DFT results

| formula | symmetry | method | result |
|---|---|---|---|
| tetragonal Mo3B2 | P4/mbm | r²SCAN | spread of the SC gap Δ(k) over the FS (r2SCAN, incl. any SOC correction) 24 %; intrinsic London penetration depth 44 nm; intrinsic coherence length ξ0 (r²SCAN, SOC-corrected where applicable) 67 nm; λ⟨ω²⟩ (r2SCAN, with any SOC correction) 738 meV²; logarithmic average phonon frequency ω_log in r2SCAN, including any spin-orbit correction 26.5 meV |
| monoclinic Al3Se2S2 | C2/m | r²SCAN | spread of the SC gap Δ(k) over the FS (r2SCAN, incl. any SOC correction) 104 %; London magnetic penetration depth of the defect-free crystal (r2SCAN plus any SOC correction) 63 nm; intrinsic coherence length ξ0 (r²SCAN, SOC-corrected where applicable) 1068 nm; λ⟨ω²⟩ (r2SCAN, with any SOC correction) 227 meV²; logarithmic average phonon frequency ω_log in r2SCAN, including any spin-orbit correction 18.3 meV |